[r²SCAN] pentavanadium trisilicide (V₅Si₃) (Pnma, No. 62): calculated band-gap energy = 0.00 eV [measured: V5Si3 (I4/mcm): band gap 0 eV (metallic, no gap)]
[r2SCAN+rVV10] Mn3AlAs3 (I-4m2): calculated band-gap energy = 0.00 eV